DFT results

According to r2SCAN, NdCrOSe2 [C2/m, #12] (at a temperature of 600 K) has a lattice thermal conductivity within one 100 nm grain (a) of 2.3 W/(m K), a lattice thermal conductivity within one 100 nm grain (b) of 3.5 W/(m K) and a lattice thermal conductivity within one 100 nm grain (c) of 2.0 W/(m K).
According to r2SCAN+U, FeAs3O9 [Cc, #9] (at a temperature of 600 K) has a lattice thermal conductivity within one 100 nm grain (a) of 1.4 W/(m K), a lattice thermal conductivity within one 100 nm grain (b) of 1.3 W/(m K) and a lattice thermal conductivity within one 100 nm grain (c) of 1.2 W/(m K).
At the r2SCAN+rVV10 level, AgCuHgSnTe4 [I-4] (at 300 K) shows a lattice thermal conductivity within one 100 nm grain (a) of 0.82 W/(m K), a lattice thermal conductivity within one 100 nm grain (b) of 0.82 W/(m K) and a lattice thermal conductivity within one 100 nm grain (c) of 0.61 W/(m K).
According to r2SCAN+rVV10, CdZnSn2As4 [I-4, #82] (at a temperature of 600 K) has a lattice thermal conductivity within one 100 nm grain (a) of 2.3 W/(m K), a lattice thermal conductivity within one 100 nm grain (b) of 2.3 W/(m K) and a lattice thermal conductivity within one 100 nm grain (c) of 2.2 W/(m K).
At the r2SCAN level, ZrTi2O6 [Cm] (at 300 K) shows a lattice thermal conductivity within one 100 nm grain (a) of 2.0 W/(m K), a lattice thermal conductivity within one 100 nm grain (b) of 2.8 W/(m K) and a lattice thermal conductivity within one 100 nm grain (c) of 1.7 W/(m K).
According to r2SCAN+rVV10, YAsTe [Pnma, #62] (at a temperature of 300 K) has a lattice thermal conductivity within one 100 nm grain (a) of 3.6 W/(m K), a lattice thermal conductivity within one 100 nm grain (b) of 5.2 W/(m K) and a lattice thermal conductivity within one 100 nm grain (c) of 2.9 W/(m K).
At the r2SCAN level, Cs2SnAs2O6 [P-3m1] (at 300 K) shows a lattice thermal conductivity within one 100 nm grain (a) of 2.6 W/(m K), a lattice thermal conductivity within one 100 nm grain (b) of 2.6 W/(m K) and a lattice thermal conductivity within one 100 nm grain (c) of 0.51 W/(m K).
According to r2SCAN, Sr2CoN2 [I4/mmm, #139] (at a temperature of 300 K) has a lattice thermal conductivity within one 100 nm grain (a) of 4.9 W/(m K), a lattice thermal conductivity within one 100 nm grain (b) of 4.9 W/(m K) and a lattice thermal conductivity within one 100 nm grain (c) of 7.0 W/(m K).